1. TiPd6Ag in P4/mmm: r²SCAN reflectance (450 nm) 67 %, reflectance (550 nm) 68 %, reflectance (633 nm) 66 %, reflectance (650 nm) 66 %
2. BaPd in Pnma: SevenNet-l3i5 (machine-learned potential) formation energy -0.56 eV/atom
3. Na2AgNbS4 in I-42m: r²SCAN calculated band gap 1.63 eV
4. 10H-ZnS, vacancy on the Zn sublattice, site 2b at 1/3 2/3 0.1, in the growth that favours it most: r2SCAN with HSE06 band edges formation energy with Fermi level in mid gap 1.09 eV
5. CsNpAu2Sb2 in P-3m1: HSE06 calculated band gap 0.00 eV
6. Sr2Ir2AlSi in P4mm: mBEEF volume 23.7 Å³/atom
7. Ba2Ag2Au in Amm2: r²SCAN states at Fermi level with spin-orbit coupling 0.53 per eV per atom
8. Mg3P2 in Ia-3, O replacing P, site 24d at 0.27 0 0.25: r2SCAN with HSE06 band edges emission width at 300 K (hole capture at charge 0) 0.46 eV
9. SnHfO4 in Pmmm, on the lattice of SnGeO4: r²SCAN calculated smallest direct gap 4.150 eV
10. Cu2Al2Te3S in C2, S vacancy: r2SCAN+rVV10 with HSE06 band edges zero phonon line (hole capture at charge -1) 1.40 eV, relaxation energy (hole capture at charge -1) 0.16 eV, mean phonon energy (hole capture at charge -1) 20 meV, lower bound on the Huang Rhys factor (hole capture at charge -1) 7.6, classical barrier to nonradiative capture (hole capture at charge -1) 2.50 eV, emission peak if radiative (hole capture at charge -1) 1.25 eV
11. CaIn2TiO6 in R3, at 6 GPa: PBEsol calculated smallest direct gap 2.961 eV
12. Ga6Se5S in Cm, sheet, 1 layer: SevenNet-l3i5+D3(BJ) (machine-learned potential) cleavage energy 0.31 J/m2
13. Pd6CoPtNi4 in Amm2: HSE06 (remark: doubtful: it includes the strain energy of another functional's geometry) formation energy -0.22 eV/atom
14. Sr2Pd6GaP in R-3m: r²SCAN formation energy -0.75 eV/atom
15. SrMg2Ag3 in P6/mmm: HSE06 density of states within about 0.2 eV of the Fermi level 0.338 states/eV per atom
16. Cs2PbF6 in P-3m1: r²SCAN bulk modulus 24 GPa